Calculated properties

Na2MnTiS4 [P2/m] by DFT (r2SCAN) -> DOS near E_F (about ±0.4 eV) 0.249 states/eV per atom, maximum atom-resolved spin moment 4.287 Bohr magnetons
TcMn2Fe [Pmmm] by DFT (r2SCAN) -> E_form 0.07 eV/atom